Calculations on Ba<sub>5</sub>CAs<sub>2</sub> in P1, triclinic with r2SCAN yield a D<sub>calc</sub> of 4.43 g/cm^3 and an E<sub>compound</sub> − E<sub>competing</sub> phases of 26 meV per atom.
Calculations on Ag16In15SbSe16S16 in C2 with HSEsol yield a D<sub>calc</sub> of 5.44 g/cm^3 and an E<sub>compound</sub> − E<sub>competing</sub> phases of 19 meV per atom.
Calculations on Sn<sub>0.15</sub>Te<sub>0.85</sub> glass with r²SCAN+rVV10 (remark: a learned potential made the glass) yield a material density of 5.96 g/cm^3.
With r²SCAN+rVV10, we obtain for amorphous Si61B27Ge12 oxide (remark: a learned potential made the glass) a material density of 2.326 g/cm^3, a modulus of elasticity of 45.5 GPa, an avg. CN of cations of 3.72, a mean bond length of 1.580 Å and a formation energy E<sub>f</sub> of -2.70 eV per atom.
Calculations on PuNi3-type YIr<sub>3</sub> with r2SCAN yield a D<sub>calc</sub> of 15.75 g/cm^3, an E<sub>compound</sub> − E<sub>competing</sub> phases of 9 meV per atom, a cohesive energy of 7.00 eV per atom and a D(E<sub>F</sub>) of 0.93 per eV per atom.
With PBEsol, we obtain for LaFe<sub>2</sub>SbAs in Cmcm, orthorhombic a D<sub>calc</sub> of 7.961 g/cm^3, a mean nearest-neighbor separation of 2.556 Å, a cell parameter a of 6.012 Å, a b-axis length of 10.63 Å, a lattice parameter c of 5.839 Å and an average distance from the Fe site to its 8 nearest neighbors of 2.673 Å.
Calculations on PoO<sub>2</sub> in P6<sub>3</sub>/mmc, hexagonal with r2SCAN yield a D<sub>calc</sub> of 4.16 g/cm^3, an E<sub>compound</sub> − E<sub>competing</sub> phases of 649 meV per atom, a cohesive energy of 3.02 eV per atom and a D(E<sub>F</sub>) of 0.74 per eV per atom. Experiment gives PoO2 (Fm-3m) a density of 8.96 g/cm³.
With PBEsol, we obtain for the Co-Fe-Sn compound Co<sub>2</sub>Fe<sub>3</sub>Sn<sub>3</sub> in Pmmm, orthorhombic a D<sub>calc</sub> of 9.592 g/cm^3, a mean nearest-neighbor separation of 2.553 Å, a cell parameter a of 3.124 Å, a b-axis length of 4.161 Å, a lattice parameter c of 8.543 Å and an average distance from the Co site to its 12 nearest neighbors of 2.745 Å.
With r2SCAN, we obtain for the Ti-Ta-W-Re compound TiTaWRe in F-43m, cubic a D<sub>calc</sub> of 15.61 g/cm^3, an E<sub>compound</sub> − E<sub>competing</sub> phases of 73 meV per atom, a cohesive energy of 7.28 eV per atom and a D(E<sub>F</sub>) of 0.83 per eV per atom.
Calculations on titanium tungsten carbide (TiWC) in I4<sub>1</sub>md, tetragonal with r2SCAN yield a D<sub>calc</sub> of 10.80 g/cm^3, a mean nearest-neighbor separation of 2.064 Å, a cell parameter a of 6.260 Å, a lattice parameter c of 7.649 Å and an average distance from the W site to its 3 nearest neighbors of 2.122 Å.
Calculations on calcium vanadium oxide (CaV<sub>3</sub>O<sub>7</sub>) in Pnma, orthorhombic with r²SCAN+U yield a D<sub>calc</sub> of 3.53 g/cm^3.
With r2SCAN, we obtain for BaSeF6 in R-3m (remark: elastically unstable) a D<sub>calc</sub> of 4.43 g/cm^3.
With a learned potential, we obtain for Al<sub>0.55</sub>Si<sub>0.45</sub>O<sub>1.725</sub> glass a mass density ρ<sub>m</sub> of 2.545 g/cm^3, a number density of atoms of 75.820 atoms/nm³ and a cation coordination number (average) of 4.186.
Calculations on bismuth indium selenide (BiInSe<sub>2</sub>) in P4/mmm, tetragonal with r²SCAN+rVV10 yield a D<sub>calc</sub> of 7.44 g/cm^3, an E<sub>compound</sub> − E<sub>competing</sub> phases of 146 meV per atom, a cohesive energy of 3.02 eV per atom and a D(E<sub>F</sub>) of 0.33 per eV per atom.
Calculations on CrSbO3 in Pnma with r²SCAN+U yield a D<sub>calc</sub> of 6.46 g/cm^3 and an E<sub>compound</sub> − E<sub>competing</sub> phases of 198 meV per atom.
With r2SCAN, we obtain for Pt7Ge in I-42m a D<sub>calc</sub> of 19.51 g/cm^3, a cohesive energy of 5.58 eV per atom and a D(E<sub>F</sub>) of 1.166 per eV per atom.